First-principles data

r²SCAN run on Sr3Al4Ge2 (space group P-62m, no. 189) finished: D(E_F) = 0.36 per eV per atom
r²SCAN run on MnRuAs2 (space group Pmn2_1, no. 31) finished: ρ × λ (worst axis) = 36.4 ×10⁻¹⁶ Ω m², spin polarization P of the electric current = 53 %
r²SCAN+rVV10 run on calcium tellurite (space group P2_1, no. 4) finished: total magnetic moment per atom = 0.00 μB/atom
SevenNet-0+D3(BJ) (machine-learned potential) run on Sr2CaNBi (space group P4/mmm) finished: Hill-averaged shear modulus G_H = 25.94 GPa, Hill-averaged Young's modulus = 65.31 GPa, frequency of the highest optical mode at Γ in the computed cell = 334.4 1/cm, Voigt-Reuss-Hill Poisson ratio ν_VRH = 0.259, longitudinal wave velocity of the polycrystalline aggregate = 3.800 km s⁻¹, shear sound speed (polycrystalline) = 2.167 km s⁻¹
r²SCAN+rVV10 run on pyrite-type platinum dibismuthide, single silicon impurity atom (remark: it replaces Bi) finished: solution energy E_sol at solute saturation = 1.04 eV, relaxation volume ΔV_rel = -13.4 Å³ per solute atom
r²SCAN+rVV10 run on PtIrTe3 (space group R-3m, no. 166) finished: formation energy = -0.33 eV atom⁻¹
r²SCAN shifted to the HSE06 gap run on AcZnTaO5 (space group C2/c, no. 15) finished: refractive index at 589 nm at 16° to the c axis = 2.00, index of refraction for b-polarized light (589 nm) = 2.05, real part of the refractive index at 589 nm with the electric field 37° off the a axis = 2.07
r²SCAN run on SrZnAs2 (space group I4/mmm) finished: Sr 4d partial density of states at the Fermi level per eV per Sr atom = 0.22, Zn 3d partial density of states at the Fermi level per eV per Zn atom = 0.001, As 4s partial density of states at the Fermi level per eV per As atom = 0.009, As 4p partial density of states at the Fermi level per eV per As atom = 0.23